Simulation summary

PBE activation and segregation energies in a Korhonen-type stress, solute and void model run on Cu with 0.15% Hf, 60 nm grains and Σ5(100) twist boundaries finished: log10 TTF (hours) = 3.01